2H-molybdenum diselenide, mobile electrons by HSE06+SOC => S (600 K, doping 1e+18 cm⁻³) -689 uV/K, S (600 K, doping 1e+19 cm⁻³) -491 uV/K, S (600 K, doping 1e+20 cm⁻³) -298 uV/K, S (600 K, doping 1e+21 cm⁻³) -132 uV/K